First-principles data

| crystal | symmetry | system | theory | remark | defect formation energy [eV] |
|---|---|---|---|---|---|
| Hf2TiNi4Ge4 | Immm | neutral Ni-on-Ge antisite (9-fold site), 33-atom cell, from the pure elements | r2SCAN+rVV10 | - | 1.99 |
| Ca2Cu2Zn15 | R-3m | neutral Cu vacancy, Cu-rich | r²SCAN | - | 0.62 |
| Sc3Rh7P4 | C2/m | neutral missing P atom (5-fold site), 28-atom cell, from the pure elements | vdW-DF-C09 | doubtful: it includes the strain energy of another functional's geometry | 3.66 |
| LaY3O6 | C2 | neutral missing La atom, site 2a at 0 0 0, La-rich | r²SCAN | - | 12.72 |